First-principles data

Ba3Ta2S8 in #10 by r²SCAN+rVV10 => unit cell volume 978.1 Å³, number of formula units Z 3, volume per atom 25.08 Å³
V3CAs in Cmcm by PET-OMAD-S (machine-learned potential) => unit cell volume (Z = 4) 234.7 Å³, volume per atom 11.73 Å³
MnFe2Co in #47 by vdW-DF-cx => unit cell volume (Z = 1) 43.75 Å³
PbMoF6 in #148 by DFT-r2SCAN (remark: doubtful: the cell isn't fully relaxed) => unit cell volume (hexagonal axes) 406.9 Å³, number of atoms in the cell 24
W3VCN in #44 by DFT-r2SCAN => unit cell volume (12 atoms) 141.0 Å³
LaThN2Cl in #156 by DFT-r2SCAN => unit cell volume 104.8 Å³, number of formula units Z 1, volume per atom 20.95 Å³
TaTi3 in #225 by DFT-PBE => unit cell volume 278.2 Å³, number of atoms in the cell 16
HgCrO4 in #15 by r²SCAN+rVV10 => unit cell volume 323.8 Å³, number of formula units Z 4
B4 MgSe by PET-OMat-S+D3(BJ) (machine-learned potential) => unit cell volume (4 atoms) 103.5 Å³
Ru2Pt in #139 by DFT-r2SCAN => unit cell volume 84.66 Å³, number of formula units Z 2, volume per atom 14.11 Å³
Cu2InAlS3Se in #1 by PBEsol0+SOC => unit cell volume 161.0 Å³, number of formula units Z 1, volume per atom 20.13 Å³
Hf(AsO4)Cl in #2 by DFT-r2SCAN => unit cell volume (14 atoms) 213.1 Å³